According to r2SCAN shifted to the HSE06 gap, Na2Li2CeO4 (C2/m) has a refractive index at long wavelengths of 1.76, an electronic permittivity of 3.11, a refractive index at 589 nm of 1.80, a birefringence at long wavelengths of 0.133, a birefringence at 589 nm of 0.147 and a Abbe number of 29. At the r2SCAN shifted to the HSE06 gap level, Fr2RbEuF6 (Fm-3m, cubic) shows a refractive index at long wavelengths of 1.44, an electronic permittivity of 2.08, a refractive index at 589 nm of 1.45, a Abbe number of 120, an onset of direct absorption at 1 per μm of 5.30 eV and a calculated onset above band gap of 0.02 eV. At the r2SCAN shifted to the HSE06 gap level, YbYAl6(BO3)8 (R32, rhombohedral) shows a refractive index at long wavelengths of 1.66, an electronic permittivity of 2.74, a refractive index at 589 nm of 1.67, a birefringence at long wavelengths of 0.063, a birefringence at 589 nm of 0.068 and a Abbe number of 71. According to r2SCAN shifted to the HSE06 gap + SOC, PbSnBr4 (P2/m, monoclinic) has a refractive index at long wavelengths of 2.29, an electronic permittivity of 5.26, a refractive index at 589 nm of 2.46, a birefringence at long wavelengths of 0.092, a birefringence at 589 nm of 0.112 and an onset of direct absorption at 1 per μm of 2.75 eV. At the r2SCAN+rVV10 shifted to the HSE06 gap level, C10H12N8O4 (C2/c, monoclinic) shows a refractive index at long wavelengths of 1.81, an electronic permittivity of 3.28, a refractive index at 589 nm of 1.90, a birefringence at long wavelengths of 0.309, a birefringence at 589 nm of 0.356 and a Abbe number of 8.9. According to r2SCAN shifted to the HSE06 gap, Cu6OF11 (P1, triclinic) has a refractive index at long wavelengths of 2.01, an electronic permittivity of 4.03, a refractive index at 589 nm of 2.43, a birefringence at long wavelengths of 0.065, a birefringence at 589 nm of 0.251 and an onset of direct absorption at 1 per μm of 2.17 eV. According to r2SCAN shifted to the HSE06 gap, Na3OsO4(OH)2 (P21/m, monoclinic) has a refractive index at long wavelengths of 1.95, an electronic permittivity of 3.82, a refractive index at 589 nm of 2.15, a birefringence at long wavelengths of 0.172, a birefringence at 589 nm of 0.205 and an onset of direct absorption at 1 per μm of 2.23 eV. At the r2SCAN+rVV10 shifted to the HSE06 gap level, Sr3In2O5Br2 (I4/mmm, tetragonal) shows a refractive index at long wavelengths of 1.92, an electronic permittivity of 3.68, a refractive index at 589 nm of 1.96, a birefringence at long wavelengths of 0.005, a birefringence at 589 nm of 0.007 and a Abbe number of 32.